Computed values

Within r2SCAN meta-GGA, orthorhombic In1 Ir3 Mg2 (#65) is found to have an ε<sub>1</sub> at 633 nm of -1.5 and an ε″(633 nm) of 14.
monoclinic As1 Se6 Zr2 (#12) was studied in r²SCAN+rVV10, where its ε<sub>1</sub> at 633 nm equals 4.7 and its ε″(633 nm) equals 8.8.
orthorhombic Cu2 Ga3 Ni1 Sc2 Zr1 (#38) was studied in r2SCAN meta-GGA, where its ε<sub>1</sub> at 633 nm equals 4.5 and its ε″(633 nm) equals 23.
Within r2SCAN meta-GGA, tetragonal La1 Sc1 Si1 (#139) is found to have an ε<sub>1</sub> at 633 nm of 4.1 and an ε″(633 nm) of 17.
Within r2SCAN meta-GGA, rhombohedral Ga8 In3 Sn1 (#160) is found to have an ε<sub>1</sub> at 633 nm of -52 and an ε″(633 nm) of 17.
orthorhombic Ba2 Pt1 Si3 (#69) was studied in r2SCAN meta-GGA, where its ε<sub>1</sub> at 633 nm equals 1.9 and its ε″(633 nm) equals 6.5.
monoclinic As4 Sc2 Y1 Zr1 (#10) was studied in r2SCAN meta-GGA, where its ε<sub>1</sub> at 633 nm equals 9.9 and its ε″(633 nm) equals 10.
trigonal Ga2 Ir2 Mg1 Sr1 (#164) was studied in r2SCAN meta-GGA, where its ε<sub>1</sub> at 633 nm equals -2.5 and its ε″(633 nm) equals 14.
V3Zn2N (P4132) was studied in r2SCAN meta-GGA, where its ε<sub>1</sub> at 633 nm equals -0.77 and its ε″(633 nm) equals 22.
Pt2CuSn (P4/mmm) was studied in r2SCAN meta-GGA, where its ε<sub>1</sub> at 633 nm equals 2.2 and its ε″(633 nm) equals 20.
ZrMoAl (Amm2) was studied in r2SCAN meta-GGA, where its ε<sub>1</sub> at 633 nm equals -3.8 and its ε″(633 nm) equals 26.
Within r²SCAN+rVV10, tetragonal Bi2 Sn1 Sr1 (#123) is found to have an ε<sub>1</sub> at 633 nm of -20 and an ε″(633 nm) of 16.
monoclinic Sc3 Se2 Te2 (#12) was studied in r²SCAN+rVV10, where its ε<sub>1</sub> at 633 nm equals 9.5 and its ε″(633 nm) equals 3.9.
Within r2SCAN meta-GGA, orthorhombic La3 Ni2 Sn7 (#65) is found to have an ε<sub>1</sub> at 633 nm of 0.30 and an ε″(633 nm) of 20.
Within r2SCAN meta-GGA, hexagonal La3 Rh9 Si2 Sn3 (#189) is found to have an ε<sub>1</sub> at 633 nm of 0.83 and an ε″(633 nm) of 19.
Within r2SCAN meta-GGA, tetragonal La2 Pd3 Si4 Zn1 (#115) is found to have an ε<sub>1</sub> at 633 nm of 2.4 and an ε″(633 nm) of 16.
monoclinic Ba1 In1 Rh1 (#14) was studied in r2SCAN meta-GGA, where its ε<sub>1</sub> at 633 nm equals 0.94 and its ε″(633 nm) equals 14.
tetragonal Co1 Pt5 (#123) was studied in r2SCAN meta-GGA, where its ε<sub>1</sub> at 633 nm equals -20 and its ε″(633 nm) equals 25.
Within r2SCAN meta-GGA, Ti4GaPN2 (P-6m2) is found to have an ε<sub>1</sub> at 633 nm of 5.5 and an ε″(633 nm) of 23.
tetragonal Al1 Au1 Bi1 (#129) was studied in r2SCAN meta-GGA, where its ε<sub>1</sub> at 633 nm equals -15 and its ε″(633 nm) equals 26.
Within r2SCAN meta-GGA, orthorhombic Au5 Ca2 Zn5 (#47) is found to have an ε<sub>1</sub> at 633 nm of -14 and an ε″(633 nm) of 9.3.
orthorhombic ordered Sc<sub>3.5</sub>In<sub>1.5</sub>N (#65) was studied in r2SCAN meta-GGA, where its ε<sub>1</sub> at 633 nm equals 5.6 and its ε″(633 nm) equals 19.
CrNiRuGa (F-43m) was studied in r2SCAN meta-GGA, where its ε<sub>1</sub> at 633 nm equals 8.8 and its ε″(633 nm) equals 24.
Within r2SCAN meta-GGA, orthorhombic B4 Ta2 V1 (#71) is found to have an ε<sub>1</sub> at 633 nm of 2.0 and an ε″(633 nm) of 19.
Ag2Te2S (C2/m) was studied in r²SCAN+rVV10, where its ε<sub>1</sub> at 633 nm equals 3.5 and its ε″(633 nm) equals 7.2.
LaCo4Ga (P-6m2) was studied in r2SCAN meta-GGA, where its ε<sub>1</sub> at 633 nm equals -5.1 and its ε″(633 nm) equals 18.
tetragonal Co2 Nb1 Rh1 (#123) was studied in r2SCAN meta-GGA, where its ε<sub>1</sub> at 633 nm equals 13 and its ε″(633 nm) equals 52.
monoclinic C2 P1 Te3 Y6 (#12) was studied in r2SCAN meta-GGA, where its ε<sub>1</sub> at 633 nm equals 12 and its ε″(633 nm) equals 8.3.
Within r2SCAN meta-GGA, tetragonal Ga1 La1 Ni2 Si1 (#129) is found to have an ε<sub>1</sub> at 633 nm of -3.5 and an ε″(633 nm) of 14.
cubic Rh1 Sn1 Ta6 (#200) was studied in r2SCAN meta-GGA, where its ε<sub>1</sub> at 633 nm equals -11 and its ε″(633 nm) equals 40.
hexagonal Ni1 P1 Sm1 (#194) was studied in r2SCAN meta-GGA, where its ε<sub>1</sub> at 633 nm equals 0.43 and its ε″(633 nm) equals 11.
Within r2SCAN meta-GGA, La2Au6In (P-3m1) is found to have an ε<sub>1</sub> at 633 nm of -7.6 and an ε″(633 nm) of 18.